DFT results

With DFT-r2SCAN, we obtain for Cu7Pt4Rh (space group P-3m1, no. 164) a volume of the conventional unit cell (Z = 1) of 158.4 Å³.